At the DFT (r2SCAN) level, Au3Mn4Y in P4/mmm shows a volume of the conventional unit cell (8 atoms) of 140.3 Å³.
At the WC level, Ga$_{3}$AlPBi$_{3}$ in Cm, monoclinic shows a cell volume V (Z = 2) of 465.5 Å³ and a volume per atom of 29.10 Å³.
At the DFT (PBE) level, Li4Rh2PbGe in I-42d shows a volume of the conventional unit cell of 475.5 Å³, a number of formula units Z of 4 and a volume per atom of 14.86 Å³.
According to PET-OMat-S+D3(BJ) (machine-learned potential), In$_{2}$Ga$_{2}$AsSb$_{3}$ in Cm, monoclinic has a unit-cell volume (16 atoms) of 483.1 Å³.
At the PET-OMat-S (machine-learned potential) level, TiZn3 in P63/mmc shows a unit cell volume (Z = 2) of 119.7 Å³ and a volume per atom of 14.97 Å³.
According to r2SCAN+U, Mg$_{12}$Ni$_{3}$O$_{16}$ in I4/mmm, tetragonal has a unit cell volume (Z = 2) of 584.0 Å³.
According to DFT (PBE), Ba3ZrTiSnO9 in Amm2 has a unit cell volume of 430.0 Å³ and a number of formula units Z of 2.
At the PET-OMat-S (machine-learned potential) level, LaB$_{6}$ in Pm-3m, cubic shows a unit cell volume of 71.73 Å³, a number of formula units Z of 1 and a volume per atom of 10.25 Å³.
According to DFT (PBE), NiCoB2 in Pmn21 has a unit cell volume (8 atoms) of 63.47 Å³ and a volume per atom of 7.934 Å³.
According to DFT (r2SCAN), Al$_{3}$Te$_{5}$ in P-1, triclinic has a volume of the conventional unit cell of 547.4 Å³ and a number of atoms in the cell of 16.
At the r2SCAN+D3(BJ) level, CH$_{4}$N$_{2}$S in P2$_{1}$/c, monoclinic shows a volume of the conventional unit cell (32 atoms) of 367.4 Å³.
According to GFN1-xTB (tight binding), Nb$_{10}$Mo in C2/m, monoclinic has a unit cell volume (Z = 2) of 413.4 Å³.
At the DFT (r2SCAN) level, Li$_{7}$MgN$_{3}$ in R-3m, rhombohedral shows a conventional cell volume (hexagonal axes) of 592.0 Å³ and a number of formula units Z of 6.
According to hybrid DFT (HSE06), Mg5SSeTe3 in R3m has a conventional cell volume (hexagonal axes) of 891.8 Å³ and a number of atoms in the cell of 30.
At the SevenNet-0 (machine-learned potential) level, Sc$_{2}$InN$_{3}$ in C2/m, monoclinic shows a unit cell volume (Z = 4) of 285.8 Å³.
According to DFT (PBEsol), Sr$_{2}$VReO$_{6}$ in Fm-3m, cubic has a cell volume of 465.1 Å³ and a number of atoms in the cell of 40.
According to DFT-LDA, LaBiAl$_{2}$O$_{6}$ in P4$_{2}$/mcm, tetragonal has a conventional cell volume of 209.5 Å³ and a number of formula units Z of 2.
At the DFT (r2SCAN) level, Sr$_{2}$CaNAs in P4/mmm, tetragonal shows a unit cell volume of 124.1 Å³ and a number of formula units Z of 1.
At the DFT (r2SCAN) level, BiGaO$_{3}$ in Pcca, orthorhombic shows a volume of the conventional unit cell of 278.4 Å³ and a number of formula units Z of 4.
According to hybrid DFT (HSE06), LiHf$_{2}$Cl$_{6}$ in P-31m, trigonal has a volume of the conventional unit cell (9 atoms) of 196.7 Å³.
At the DFT (r2SCAN) level, Ca$_{2}$ReTcO$_{6}$ in P2$_{1}$, monoclinic shows a unit cell volume of 224.0 Å³, a number of atoms in the cell of 20 and a volume per atom of 11.20 Å³.
At the BEEF-vdW level, TiNbGe$_{2}$As$_{2}$ in P4mm, tetragonal shows a volume of the unit cell (Z = 1) of 102.8 Å³.
At the DFT (PBEsol) level, Sc2AlP3 in P-6m2 shows a cell volume V of 106.9 Å³ and a number of atoms in the cell of 6.
At the DFT (r2SCAN) level, Fe$_{2}$Co$_{2}$BAs$_{2}$ in I4/m, tetragonal shows a conventional cell volume (Z = 4) of 332.1 Å³.
According to DFT (r2SCAN), Y$_{2}$Mn$_{2}$Si$_{2}$C in C2/m, monoclinic has a cell volume (Z = 2) of 230.9 Å³ and a volume per atom of 16.49 Å³.
According to DFT (PBEsol), MgB$_{2}$C$_{2}$ in P222$_{1}$, orthorhombic has a conventional cell volume (20 atoms) of 189.0 Å³.
According to BEEF-vdW, CaF2 in Fm-3m has a cell volume (12 atoms) of 172.1 Å³ and a volume per atom of 14.34 Å³.
According to DFT (PBEsol), W2AlGaS8 in Cm has a cell volume V of 431.7 Å³ and a number of formula units Z of 2.
At the DFT (r2SCAN) level, Co$_{5}$B$_{2}$ in C2/c, monoclinic (remark: doubtful) shows a conventional cell volume (28 atoms) of 254.2 Å³.
According to r2SCAN+U+rVV10, Fe$_{2}$O$_{3}$·5H$_{2}$O in C2, monoclinic has a unit cell volume (40 atoms) of 353.6 Å³ and a volume per atom of 8.840 Å³.
According to hybrid DFT (HSE06), Sc$_{4}$GaN$_{5}$ in I4/m, tetragonal has a volume of the unit cell of 219.3 Å³ and a number of formula units Z of 2.
At the DFT (r2SCAN) level, Mg$_{8}$Pt$_{4}$B in Fd-3m, cubic shows a volume of the conventional unit cell (104 atoms) of 1836 Å³.